When ordered IrGa<sub>0.25</sub>Al<sub>0.75</sub> (P4/mmm) is calculated with DFT (r2SCAN), the Ir 5d orbital occupancy per atom is 8.2, the centroid of the occupied Ir 5d PDOS (E<sub>F</sub> = 0) is -4.19 eV, the Ga 4s orbital occupancy per atom is 1.0, the centroid of the occupied Ga 4s PDOS (E<sub>F</sub> = 0) is -9.28 eV, the Ga 4p orbital occupancy per atom is 2.2 and the centroid of the occupied Ga 4p PDOS (E<sub>F</sub> = 0) is -5.95 eV.

We ran DFT (r2SCAN) on the Ta-Nb-Fe-Al compound Ta<sub>2</sub>NbFe<sub>8</sub>Al (P3m1) and found that its Ta 5d orbital occupancy per atom is 4.1, its centroid of the occupied Ta 5d PDOS (E<sub>F</sub> = 0) is -2.65 eV, its Nb 4d orbital occupancy per atom is 4.4, its centroid of the occupied Nb 4d PDOS (E<sub>F</sub> = 0) is -2.56 eV, its Fe 3d orbital occupancy per atom is 6.8 and its centroid of the occupied Fe 3d PDOS (E<sub>F</sub> = 0) is -2.61 eV.

We ran DFT (r2SCAN) on Ca<sub>2</sub>Co<sub>2</sub>RhIr<sub>2</sub>B<sub>4</sub> (Fmmm) and found that its B 2p orbital occupancy per atom is 2.6 and its centroid of the occupied B 2p PDOS (E<sub>F</sub> = 0) is -4.09 eV.

We ran DFT (r2SCAN) on Rb2KHg2F7 (I4/mmm) and found that its Rb 4p orbital occupancy per atom is 6.0, its occupied Rb 4p band center relative to the valence band maximum is -9.10 eV, its K 3p orbital occupancy per atom is 6.0, its occupied K 3p band center relative to the valence band maximum is -12.01 eV, its Hg 5d orbital occupancy per atom is 9.9 and its occupied Hg 5d band center relative to the valence band maximum is -4.36 eV.

We ran DFT (r2SCAN) on the Mg-Zr-Au compound Mg<sub>4</sub>ZrAu<sub>5</sub> (P4/mmm) and found that its Zr 4d orbital occupancy per atom is 3.2, its centroid of the occupied Zr 4d PDOS (E<sub>F</sub> = 0) is -2.34 eV, its Au 5d orbital occupancy per atom is 9.8 and its centroid of the occupied Au 5d PDOS (E<sub>F</sub> = 0) is -5.09 eV.

We ran DFT (r2SCAN) on NaInGe (sodium indium germanide) (F-43m) and found that its In 5s orbital occupancy per atom is 1.2, its centroid of the occupied In 5s PDOS (E<sub>F</sub> = 0) is -5.82 eV, its In 5p orbital occupancy per atom is 1.9, its centroid of the occupied In 5p PDOS (E<sub>F</sub> = 0) is -3.23 eV, its Ge 4s orbital occupancy per atom is 1.4 and its centroid of the occupied Ge 4s PDOS (E<sub>F</sub> = 0) is -8.55 eV.

We ran r²SCAN+rVV10 on CsCeSiS<sub>4</sub> (Pnma) and found that its S 3p orbital occupancy per atom is 4.7 and its occupied S 3p band center relative to the valence band maximum is -3.24 eV.

We ran r²SCAN+rVV10 on C<sub>4</sub>H<sub>5</sub>N<sub>3</sub>BrCl (P-1) and found that its C 2p orbital occupancy per atom is 2.3, its occupied C 2p band center relative to the valence band maximum is -5.95 eV, its H 1s orbital occupancy per atom is 0.5, its occupied H 1s band center relative to the valence band maximum is -7.19 eV, its N 2p orbital occupancy per atom is 3.5 and its occupied N 2p band center relative to the valence band maximum is -5.41 eV.

When Zn<sub>4</sub>(P<sub>2</sub>S<sub>6</sub>)<sub>3</sub> (C2/m) is calculated with r²SCAN+rVV10, the Zn 3d orbital occupancy per atom is 10, the occupied Zn 3d band center relative to the valence band maximum is -6.32 eV, the P 3p orbital occupancy per atom is 2.8, the S 3p orbital occupancy per atom is 4.6 and the occupied S 3p band center relative to the valence band maximum is -2.67 eV.

We ran DFT (r2SCAN) on the La-Mn-Ir compound LaMn<sub>2</sub>Ir<sub>3</sub> (P6/mmm) and found that its Ir 5d orbital occupancy per atom is 8.0 and its centroid of the occupied Ir 5d PDOS (E<sub>F</sub> = 0) is -2.87 eV.

We ran r²SCAN+U on NiTi4(PO4)6 (R-3) and found that its Ni 3d orbital occupancy per atom is 8.2, its occupied Ni 3d band center relative to the valence band maximum is -2.99 eV, its Ti 3d orbital occupancy per atom is 1.9, its occupied Ti 3d band center relative to the valence band maximum is -4.02 eV, its P 3p orbital occupancy per atom is 1.0 and its occupied P 3p band center relative to the valence band maximum is -5.31 eV.

We ran r²SCAN+rVV10 on the Ba-Pd-Cu compound Ba<sub>8</sub>Pd<sub>2</sub>Cu (C2/m) and found that its Ba 5p orbital occupancy per atom is 6.0, its centroid of the occupied Ba 5p PDOS (E<sub>F</sub> = 0) is -14.45 eV, its Pd 4d orbital occupancy per atom is 9.7, its centroid of the occupied Pd 4d PDOS (E<sub>F</sub> = 0) is -2.78 eV, its Cu 3d orbital occupancy per atom is 9.9 and its centroid of the occupied Cu 3d PDOS (E<sub>F</sub> = 0) is -3.17 eV.

When Tl<sub>2</sub>CdI<sub>2</sub>F<sub>2</sub> (I4/mmm) is calculated with r²SCAN+rVV10, the I 5p orbital occupancy per atom is 5.3, the occupied I 5p band center relative to the valence band maximum is -1.55 eV, the F 2p orbital occupancy per atom is 5.7 and the occupied F 2p band center relative to the valence band maximum is -3.78 eV.

We ran DFT (r2SCAN) on Ruddlesden–Popper Ba<sub>3</sub>Sn<sub>2</sub>O<sub>7</sub> and found that its O 2p orbital occupancy per atom is 5.2 and its occupied O 2p band center relative to the valence band maximum is -1.46 eV.

We ran DFT (r2SCAN) on LiNiNpS<sub>3</sub> (lithium nickel neptunium sulfide) (P2<sub>1</sub>/m) and found that its Ni 3d orbital occupancy per atom is 8.6, its centroid of the occupied Ni 3d PDOS (E<sub>F</sub> = 0) is -2.31 eV, its Np 6d orbital occupancy per atom is 2.2, its Np 5f orbital occupancy per atom is 4.1, its centroid of the occupied Np 5f PDOS (E<sub>F</sub> = 0) is -0.85 eV and its S 3p orbital occupancy per atom is 4.7.

We ran r²SCAN+rVV10 on C<sub>10</sub>H<sub>12</sub>Br<sub>2</sub>O<sub>4</sub> (P2<sub>1</sub>/c) and found that its Br 4p orbital occupancy per atom is 5.1 and its occupied Br 4p band center relative to the valence band maximum is -1.16 eV.

When FeTeS (Pmn21) is calculated with DFT (r2SCAN), the S 3p orbital occupancy per atom is 4.5 and the occupied S 3p band center relative to the valence band maximum is -4.45 eV.

We ran DFT (r2SCAN) on NaCa3PtO6 (R-3c) and found that its Pt 5d orbital occupancy per atom is 7.4, its centroid of the occupied Pt 5d PDOS (E<sub>F</sub> = 0) is -4.57 eV, its O 2p orbital occupancy per atom is 5.2 and its centroid of the occupied O 2p PDOS (E<sub>F</sub> = 0) is -2.53 eV.

We ran r²SCAN+rVV10 on Rb2MnSe2S (P-1) and found that its Rb 4p orbital occupancy per atom is 6.0, its occupied Rb 4p band center relative to the valence band maximum is -10.58 eV, its Mn 3d orbital occupancy per atom is 5.5, its occupied Mn 3d band center relative to the valence band maximum is -2.77 eV, its Se 4p orbital occupancy per atom is 4.9 and its occupied Se 4p band center relative to the valence band maximum is -1.60 eV.

When the Mg-Ag-Ga compound MgAg<sub>5</sub>Ga<sub>6</sub> (C2/m) is calculated with DFT (r2SCAN), the Ag 4d orbital occupancy per atom is 9.8, the centroid of the occupied Ag 4d PDOS (E<sub>F</sub> = 0) is -5.36 eV, the Ga 4s orbital occupancy per atom is 1.3, the centroid of the occupied Ga 4s PDOS (E<sub>F</sub> = 0) is -5.94 eV, the Ga 4p orbital occupancy per atom is 2.3 and the centroid of the occupied Ga 4p PDOS (E<sub>F</sub> = 0) is -3.79 eV.

When zirconium carbosulfide (Zr<sub>2</sub>CS) (R3m) is calculated with DFT (r2SCAN), the Zr 4d orbital occupancy per atom is 2.9, the centroid of the occupied Zr 4d PDOS (E<sub>F</sub> = 0) is -3.79 eV, the C 2p orbital occupancy per atom is 3.3, the centroid of the occupied C 2p PDOS (E<sub>F</sub> = 0) is -3.69 eV, the S 3p orbital occupancy per atom is 4.6 and the centroid of the occupied S 3p PDOS (E<sub>F</sub> = 0) is -5.33 eV.

We ran DFT (r2SCAN) on V<sub>5</sub>Ge<sub>3</sub>C (P6<sub>3</sub>/mcm) and found that its C 2p orbital occupancy per atom is 3.2 and its centroid of the occupied C 2p PDOS (E<sub>F</sub> = 0) is -4.61 eV.

When K<sub>4</sub>NpO<sub>5</sub> (potassium neptunium oxide) (P-1) is calculated with r²SCAN+U, the O 2p orbital occupancy per atom is 4.8 and the occupied O 2p band center relative to the valence band maximum is -1.49 eV.

When CaLaN<sub>4</sub> (calcium lanthanum nitride) (C2) is calculated with DFT (r2SCAN), the La 5d orbital occupancy per atom is 1.8, the centroid of the occupied La 5d PDOS (E<sub>F</sub> = 0) is -3.87 eV, the La 4f orbital occupancy per atom is 0.3, the centroid of the occupied La 4f PDOS (E<sub>F</sub> = 0) is -2.17 eV, the N 2p orbital occupancy per atom is 3.6 and the centroid of the occupied N 2p PDOS (E<sub>F</sub> = 0) is -5.83 eV.